Computed values

Task: estimate the DFT (r2SCAN) result for tetragonal P1 W3 (No. 121).
Answer: product of resistivity and electron mean free path along the least favourable axis 21.5 ×10⁻¹⁶ Ω m²

Q: What does DFT (r2SCAN) give for monoclinic Al2 Fe1 Ru1 (No. 10)?
A: The product of resistivity and electron mean free path along the least favourable axis is 34.3 ×10⁻¹⁶ Ω m².

Q: What does DFT (r2SCAN) give for monoclinic Pd2 Si4 Sr3 (No. 12)?
A: The product of resistivity and electron mean free path along the least favourable axis is 190 ×10⁻¹⁶ Ω m².

Q: What does r²SCAN+U+rVV10 give for monoclinic Cl3 I1 Mn1 (No. 14)?
A: The product of resistivity and electron mean free path along the least favourable axis is 446 ×10⁻¹⁶ Ω m².

Task: estimate the DFT (r2SCAN) result for MgRh5Zn4 (P4/mmm).
Answer: product of resistivity and electron mean free path along the least favourable axis 11.0 ×10⁻¹⁶ Ω m²

Q: What does DFT (r2SCAN) give for Hf2TiRh3 (Immm)?
A: The product of resistivity and electron mean free path along the least favourable axis is 33.7 ×10⁻¹⁶ Ω m².

Q: What does DFT (r2SCAN) give for tetragonal Al16 Co3 Sc4 (No. 123)?
A: The product of resistivity and electron mean free path along the least favourable axis is 68.2 ×10⁻¹⁶ Ω m².

Task: estimate the DFT (r2SCAN) result for NiIrGe (Pnma).
Answer: product of resistivity and electron mean free path along the least favourable axis 18.1 ×10⁻¹⁶ Ω m² and spin polarisation of the current 19 %